| Formula | Symmetry | System | Method | Result |
|---|---|---|---|---|
| FeCo$_{5}$Al$_{6}$ | Cmmm | (010) slab, Co$_{2}$Al$_{2}$ termination above FeCoAl$_{2}$ | r2SCAN | change in distance of the outermost Al atoms from the slab midplane on relaxation 0.05 Å; change in distance of the outermost Co atoms from the slab midplane on relaxation -0.01 Å |
| AgZn$_{3}$F$_{8}$ | Cm | - | r2SCAN | hole effective mass along the c axis 1.4 mₑ; m$_{h}$* along b 4.2 mₑ; hole effective mass perpendicular to the bc plane 38 mₑ |
| La$_{4}$Cu$_{2}$O | I4/mmm | - | optB86b-vdW+U | V/N 25.1 Å3/atom |
| vanadium disulfate | P1 | - | r²SCAN+U shifted to the HSE06 gap | RI at 589 nm (vibration direction 65° from b) 1.92; 589 nm refractive index along an indicatrix axis inclined at 27° to a 1.98; principal refractive index at 589 nm (axis inclined 17° to c) 2.15 |